At the MVS level, the ScZrGa4(010) surface (Imm2, orthorhombic) (thickness t = 13.1 Å) shows a work function of 4.35 eV.

According to DFT (LDA), TaPt (P4/nmm, tetragonal) has a lowest optical phonon at the zone centre (negative if imaginary) of 115.3 cm⁻¹.

At the DFT (r2SCAN) level, Sr2NbWN5 (Cmc21, orthorhombic) shows an isochoric specific heat at 298 K of 0.328 J/(g K).

According to DFT (r2SCAN), Sr2Cu3AuGa4 (P-4m2) has a reflectance (450 nm) of 64 %, a reflectance (550 nm) of 72 %, a reflectance (633 nm) of 75 % and a reflectance (650 nm) of 75 %.

According to SevenNet-0+D3(BJ) (machine-learned potential), YSc3In2N6 (P2/m, monoclinic) has an energy of formation of -1.34 eV/atom.

At the DFT (r2SCAN) level, TbCoGa5 (P4/mmm, tetragonal) shows a unscreened plasma energy of free electrons of 4.80 eV, a least unscreened plasma energy over polarisations of 3.62 eV, a lowest plasmon of 14.93 eV, a sunlight absorbed by an opaque piece of 42 %, a daylight through a 10 nm film of 16 % and a width of hyperbolic range of 0.00 eV.

According to DFT (r2SCAN), Mg4Rh3Pt (I4/mmm, tetragonal) has a mean Bader basin volume (Mg) of 5.1 Å³, a mean Bader basin volume (Rh) of 23.9 Å³ and a mean Bader basin volume (Pt) of 26.8 Å³.

At the r²SCAN+rVV10 level, Sr2CaP2 (Cmc21, orthorhombic) shows an elastic constant (C44) of 24.6 GPa, an elastic constant (C55) of 29.3 GPa and an elastic constant (C66) of 26.1 GPa.

According to r²SCAN shifted to the HSE06 gap, Li2PtTeO6 (Pnn2, orthorhombic) has an onset of direct absorption at 1 per μm of 3.76 eV, a calculated onset above band gap of 0.27 eV, an onset of direct absorption at 10 per μm of 4.12 eV, a direct absorption at 589 nm of 0.00 per μm and an efficiency of an ideal solar cell 0.5 μm thick by direct absorption of 0.7 %.

According to DFT (r2SCAN), beta-magnesium molybdate (300 K) has a cubic forces at classical thermal displacements percent of harmonic of 14.

At the PET-OMat-S (machine-learned potential) level, TiNbMo6 (P4/mmm, tetragonal) shows a shear modulus (Hill average) of 77.28 GPa, a Young's modulus (Hill average) of 207.8 GPa, an elastic constant C11 of 321.3 GPa, an elastic constant C12 of 194.7 GPa, an elastic constant C13 of 151.4 GPa and an elastic constant C33 of 365.8 GPa.

According to r²SCAN+rVV10 shifted to the HSE06 gap, Na3PaPu3Te8 (R-3m, rhombohedral) has a calculated onset above band gap of 0.00 eV, a direct absorption at 589 nm of 7.2 per μm and an efficiency of an ideal solar cell 0.5 μm thick by direct absorption of 17.9 %.

According to DFT (r2SCAN), GaB2P2Sb (P3m1, trigonal) has a lowest optical phonon at the zone centre (negative if imaginary) of 90.83 cm⁻¹, a mean lattice thermal conductivity at 300 K of 59.91 W/(m K), a lattice thermal conductivity across the c axis at 300 K of 64.66 W/(m K), a lattice thermal conductivity along the c axis at 300 K of 50.41 W/(m K) and a mean lattice thermal conductivity at 300 K with a single isotope of each element of 66.16 W/(m K).

At the DFT (r2SCAN) level, TiPt3 (P63/mmc, hexagonal) shows an energy of formation of -0.91 eV/atom.

At the the study of a defect (r²SCAN+rVV10, against HSE06's band edges) level, a germanium dopant on a phosphorus site (Ge_P) in Al2BiP (I-42d, tetragonal) shows a defect's formation energy in mid-gap, under the growth that favours it of 0.35 eV.

According to r²SCAN+rVV10, Y5Sb4Te (Immm, orthorhombic) has a permittivity at 633 nm (ε1) of 11 and a permittivity at 633 nm (ε2) of 9.7.

According to r²SCAN shifted to the HSE06 gap, SrOsO3 (C2/m, monoclinic) has a refractive index at long wavelengths of 2.36, an electronic permittivity of 5.58, a refractive index at 589 nm of 2.68, a birefringence at long wavelengths of 0.424, a birefringence at 589 nm of 0.694 and an onset of direct absorption at 1 per μm of 2.35 eV.

At the HSE03 level, AgBi3O6 (P2/m, monoclinic) shows a calculated smallest direct gap of 1.488 eV.

According to r²SCAN+rVV10, non-crystalline Ge10.3Si8.4Ti7.1Ta6.5O67.7 (remark: a learned potential made the glass) has a mean Born charge (Ge) of 3.58 e, a mean Born charge (O) of -1.99 e, a mean Born charge (Si) of 3.66 e, a mean Born charge (Ta) of 5.53 e and a mean Born charge (Ti) of 4.46 e.

According to r²SCAN and r²SCAN+rVV10, ordered Mg0.5Cd0.5Se (P3m1, trigonal) has a static permittivity of 8.0.

At the DFT-PBEsol level, AgRhS2 (P-3m1, trigonal) shows a lowest optical phonon at the zone centre (negative if imaginary) of 34.94 cm⁻¹.

According to vdW-DF2, Bi2FeAlO6 (P4/mmm, tetragonal) (remark: doubtful: it includes the strain energy of another functional's geometry) has an energy of formation of -1.70 eV/atom.

According to DFT (LDA), spinel MgTi2O4 ((110) in-plane biaxial strain of +3%, no out-of-plane cell relaxation) has a density of states within about 0.4 eV of the Fermi level of 0.636 states/eV per atom, an energy relative to the unstrained cell of 24.29 meV/atom and a mean in-plane stress, positive in tension of 11.61 GPa.

At the DFT (r2SCAN) level, BaPtSi3 (I4mm, tetragonal) shows an energy of formation of -0.64 eV/atom.

According to r²SCAN+rVV10 and r²SCAN, Sr3Ga2As4 (C2/c, monoclinic) has an electron Frohlich coupling of 0.746, an electron polaron binding of 17 meV, an electron polaron mass of 0.39 m_e, a hole Frohlich coupling of 0.695, a hole polaron binding of 16 meV and a hole polaron mass of 0.32 m_e.

According to HLE16, ordered Ga0.8Al0.2As0.2P0.8 (Imm2, orthorhombic) has a hole mass (harmonic mean over directions) of 0.311 m_e.

According to DFT (r2SCAN), V2AuAl (P4/mmm, tetragonal) has an electrons per atom (filled shells, V 3d) of 4.0, a band centre from the Fermi level (filled shells, V 3d) of -1.46 eV, an electrons per atom (filled shells, Au 5d) of 9.5, a band centre from the Fermi level (filled shells, Au 5d) of -5.71 eV, an electrons per atom (filled shells, Al 3p) of 2.6 and a band centre from the Fermi level (filled shells, Al 3p) of -3.49 eV.

At the hybrid DFT (HSE06) level, ordered BeSn0.5Si0.5As2 (Pc, monoclinic) shows a calculated band gap of 1.17 eV.

According to r²SCAN+D4, ordered Al1.5Ga0.5SSe2 (Cm, monoclinic) (remark: doubtful: it includes the strain energy of another functional's geometry) has an energy of mixing from Ga2SSe2 and Al2SSe2 in the I41md structure of 1.800 meV/atom.

According to DFT (r2SCAN), Na2CuScF7 (Pnma, orthorhombic) has a distance to the next valence band of its spin of 0.00 eV.

At the DFT (r2SCAN) level, MgZn2TeO6 (C2/c, monoclinic) shows a vibrational free energy (50 K) of 69 meV/atom, a vibrational free energy (100 K) of 68 meV/atom, a vibrational free energy (200 K) of 59 meV/atom, a vibrational free energy (298 K) of 42 meV/atom, a vibrational free energy (600 K) of -43 meV/atom and a vibrational free energy (1000 K) of -210 meV/atom.

According to r²SCAN+rVV10, CsLaCuCl6 (C2, monoclinic) has a net moment of 0.00 μB/atom.